{"compound": "Nb2SiTe4", "space_group": "P2_1/c, monoclinic", "system": "Si-site vacancy (V_Si)", "method": "r²SCAN+rVV10 with HSE06 band edges", "remark": "further charges may be stable", "no. of unpaired e⁻ (charge -1)": 1, "no. of unpaired e⁻ (charge -2)": 0.00}